Simulation summary

Crystal & Space group & Method & Average volume per atom [A^3/atom] \\
\hline
RuTi$_2$C$_2$N & P-3m1, no. 164 & PET-OMat-S (machine-learned potential) & 9.9 \\
NH$_4$BI$_4$ & I4$_1$/a, no. 88 & DFT-r2SCAN & 25.0 \\